Computed values

At the r2SCAN level, Pt<sub>4</sub>Rh<sub>3</sub>V<sub>2</sub> (C2/m, monoclinic) shows a D(E<sub>F</sub>) with spin-orbit interaction of 1.03 per eV per atom and an E<sub>coh</sub> (SOC) of 5.48 eV per atom.

At the r2SCAN level, AgSn<sub>2</sub>Sr<sub>2</sub> (C2/m, monoclinic) shows a D(E<sub>F</sub>) with spin-orbit interaction of 0.37 per eV per atom.

According to r2SCAN, Au<sub>3</sub>Mg<sub>4</sub>Sr<sub>2</sub>Zn (P-4m2, tetragonal) has a D(E<sub>F</sub>) with spin-orbit interaction of 0.49 per eV per atom.

According to r2SCAN, Ge<sub>2</sub>Pd<sub>2</sub>Th (I4/mmm, tetragonal) has a D(E<sub>F</sub>) with spin-orbit interaction of 0.42 per eV per atom.

According to r2SCAN+rVV10, Au<sub>3</sub>Ba<sub>2</sub>Bi<sub>4</sub>Pd (P-4m2, tetragonal) has a D(E<sub>F</sub>) with spin-orbit interaction of 0.29 per eV per atom.

According to r2SCAN, AlCoCuHf (P-3m1, trigonal) has a D(E<sub>F</sub>) with spin-orbit interaction of 0.49 per eV per atom and an E<sub>coh</sub> (SOC) of 4.91 eV per atom.

At the r2SCAN level, PtSi (P4/nmm, tetragonal) shows a D(E<sub>F</sub>) with spin-orbit interaction of 0.11 per eV per atom and an E<sub>coh</sub> (SOC) of 5.49 eV per atom.

At the r2SCAN level, CGaNbTa (P-3m1, trigonal) shows a D(E<sub>F</sub>) with spin-orbit interaction of 0.41 per eV per atom.

According to r2SCAN, B<sub>2</sub>Hf<sub>2</sub>Ru<sub>5</sub>V (P4/mbm, tetragonal) has a D(E<sub>F</sub>) with spin-orbit interaction of 0.32 per eV per atom and an E<sub>coh</sub> (SOC) of 6.68 eV per atom.

At the r2SCAN level, CsCl-type LiAu (Pm-3m) shows a D(E<sub>F</sub>) with spin-orbit interaction of 0.21 per eV per atom.

At the r2SCAN level, Rh<sub>2</sub>Sb (Fm-3m, cubic) shows a D(E<sub>F</sub>) with spin-orbit interaction of 0.40 per eV per atom.

According to r2SCAN, MnSn<sub>4</sub> (I4/mmm, tetragonal) has a D(E<sub>F</sub>) with spin-orbit interaction of 0.41 per eV per atom.

According to r2SCAN+rVV10, Bi<sub>4</sub>CuRh<sub>3</sub>Sr<sub>2</sub> (P-4m2, tetragonal) has a D(E<sub>F</sub>) with spin-orbit interaction of 0.62 per eV per atom.

At the r2SCAN level, Au<sub>3</sub>Pb<sub>4</sub>Th<sub>3</sub> (I-43d, cubic) shows a D(E<sub>F</sub>) with spin-orbit interaction of 0.53 per eV per atom.

At the r2SCAN level, Ca<sub>2</sub>Sn<sub>4</sub>Y<sub>3</sub> (P2<sub>1</sub>/c, monoclinic) shows a D(E<sub>F</sub>) with spin-orbit interaction of 0.30 per eV per atom.

According to r2SCAN, AuPd<sub>4</sub>Se<sub>8</sub> (F-43m, cubic) has a D(E<sub>F</sub>) with spin-orbit interaction of 0.46 per eV per atom.